DFT results

Formula, Symmetry, System, Method, Yellowness b*, Chroma C*, Share of sunlight that a flat surface absorbs [%], Transmittance of daylight through a film 10 nm thick [%], Width of the hyperbolic range of photon energy [eV], Contrast of the reflectance between polarisations at 633 nm [points]
Zn3Ni12Hf, Im-3m, "wavelength: 633, thickness: 10", DFT (PBEsol), 3, 3, 35, 19, 0.00, 0